First-principles data

formula & space group & case & method & result \\
\hline
Zr$_6$MnAl$_2$ & P-62m, No. 189 & - & r2SCAN & B$_0$ 88 GPa \\
La$_8$Fe$_4$Ti$_4$SiAs$_3$N$_{12}$ & P4mm, No. 99 & double counting: fixed, bands: pbesol, kelvin: 600 & PBEsol+DMFT at 600 K with a fixed double counting & DMFT magnetic-ion character of the band-edge states (lesser of the two edge values, 0 if there is no gap or a broad band defines it) 0.00 % \\
LiInAs & P-3m1, No. 164 & - & r2SCAN & enthalpy of formation -0.58 eV per atom \\
NaSrHgBi & F-43m, No. 216 & -3% (001) biaxial strain & HSE03 & theoretical band gap 0.44 eV \\